Simulation summary

Task: estimate the HSE06 hybrid DFT result for the Ge 3d5/2 core level of Ti2GeSi (P21/m).
Answer: binding energy from the Fermi level 28.82 eV

Task: estimate the r2SCAN meta-GGA result for the Ta 4f core level of 1T'-tantalum ditelluride (C2/m, #12) (reference: tantalum, in space group 229).
Answer: binding energy from the Fermi level 22.95 eV, binding energy shift 1.35 eV, initial state part of the shift 1.47 eV and screening part of the shift -0.12 eV

Task: estimate the r2SCAN meta-GGA result for the Pt 4f core level of Ge3Pt2 (Pnma, #62) (reference: platinum, in space group 225).
Answer: binding energy from the Fermi level 72.28 eV, binding energy shift 1.21 eV, initial state part of the shift 0.48 eV and screening part of the shift 0.73 eV

Q: What does r2SCAN meta-GGA give for the Nb 3d core level of N8NbTi7 (Fm-3m, #225) (reference: niobium, in space group 229)?
A: The binding energy from the Fermi level is 204.13 eV, the binding energy shift is 1.83 eV, the initial state part of the shift is 1.93 eV and the screening part of the shift is -0.10 eV.

Q: What does HSE06 hybrid DFT give for the V 2p3/2 core level of spinel CuS4V2?
A: The binding energy from the Fermi level is 510.44 eV.

Q: What does r2SCAN meta-GGA give for the Pt 4f core level of alpha-NbPt3 (reference: platinum, in space group 225)?
A: The binding energy from the Fermi level is 71.69 eV, the binding energy shift is 0.62 eV, the initial state part of the shift is 0.21 eV and the screening part of the shift is 0.41 eV.

Task: estimate the r2SCAN meta-GGA result for the B 1s core level of B2V3 (P4/mbm, #127) (reference: ZrB2, in space group 191).
Answer: binding energy from the Fermi level 186.63 eV, binding energy shift -1.27 eV, initial state part of the shift -1.02 eV and screening part of the shift -0.25 eV

Task: estimate the HSE06 hybrid DFT result for the Bi 4f7/2 core level of bismuth iridate pyrochlore.
Answer: binding energy from the Fermi level 156.45 eV

Q: What does r2SCAN meta-GGA give for the P 2p core level of P7Pd12Sr2 (P-3, #147) (reference: CoP, in space group 62)?
A: The binding energy from the Fermi level is 129.02 eV, the binding energy shift is -0.48 eV, the initial state part of the shift is -0.22 eV and the screening part of the shift is -0.27 eV.

Task: estimate the r2SCAN meta-GGA result for the Mo 3d core level of TbMo6Se8 (R-3) (reference: molybdenum, in space group 229).
Answer: binding energy from the Fermi level 227.36 eV, binding energy shift -0.54 eV, initial state part of the shift -0.49 eV and screening part of the shift -0.06 eV

Task: estimate the HSE06 hybrid DFT result for the Si 2p3/2 core level of N4SiTa3 (Pm-3m, #221).
Answer: binding energy from the Fermi level 101.33 eV

Task: estimate the r2SCAN meta-GGA result for the Al 2p core level of Al4Co2HfSc (Amm2, #38) (reference: aluminium, in space group 225).
Answer: binding energy from the Fermi level 71.50 eV, binding energy shift -1.20 eV, initial state part of the shift -1.42 eV and screening part of the shift 0.22 eV

Task: estimate the HSE06 hybrid DFT result for the O 1s core level of Zr3O2 (R-3c).
Answer: binding energy from the Fermi level 531.32 eV

Task: estimate the HSE06 hybrid DFT result for the Nb 3d5/2 core level of CrB-type NbB (Cmcm).
Answer: binding energy from the Fermi level 202.01 eV

Q: What does r2SCAN meta-GGA give for the Te 3d core level of δ-Sb2Te (reference: NiTe2, in space group 164)?
A: The binding energy from the Fermi level is 572.94 eV, the binding energy shift is 0.32 eV, the initial state part of the shift is 0.05 eV and the screening part of the shift is 0.27 eV.

Task: estimate the r2SCAN meta-GGA result for the Zr 3d core level of ZrSi2 (Cmcm) (reference: zirconium, in space group 194).
Answer: binding energy from the Fermi level 179.09 eV, binding energy shift 0.29 eV, initial state part of the shift 0.06 eV and screening part of the shift 0.23 eV